DFT results

Cs2PbBr6 (Fm-3m) | r2SCAN+rVV10 | cell volume V: 1281 Å³ | number of atoms in the cell: 36
Fe7GaN2 (Fm-3m) | r2SCAN meta-GGA | cell volume V (Z = 4): 437.6 Å³